Computed values

At the r2SCAN+rVV10 level, Co on the Cr site in Cr4HfNb (space group F-43m) (sublattice concentration 1/16) shows a ΔE_sub of 0.1 eV. According to r2SCAN+rVV10 shifted to the HSE06 gap, LaNa3Se6U2 (space group C2/m) has a refractive index extrapolated to infinite wavelength of 2.91, an ε_∞ of 8.49, a n(589 nm) of 2.01, a Δn (long-wavelength limit) of 0.816, a refractive-index anisotropy at 589 nm of 0.529 and a direct absorption edge (α = 1 μm⁻¹) of 0.91 eV. At the DFT (r2SCAN) level, Nb2Cr4Ga3C3 (space group C2/c) shows a 4p-projected electron count per Ga site in the occupied bands of 2.3, a DOS-weighted average of E − E_F over occupied Ga 4p states of -3.91 eV, a 2p-projected electron count per C site in the occupied bands of 3.2 and a DOS-weighted average of E − E_F over occupied C 2p states of -4.98 eV. According to DFT (r2SCAN), AgCaCuGe2 (space group I-4m2) has a Fermi-level DOS projected onto Ca 3d orbitals (per eV per Ca atom) of 0.22, a Fermi-level DOS projected onto Cu 3d orbitals (per eV per Cu atom) of 0.13, a Fermi-level DOS projected onto Ag 4d orbitals (per eV per Ag atom) of 0.083, a Fermi-level DOS projected onto Ge 4s orbitals (per eV per Ge atom) of 0.037 and a Fermi-level DOS projected onto Ge 4p orbitals (per eV per Ge atom) of 0.40.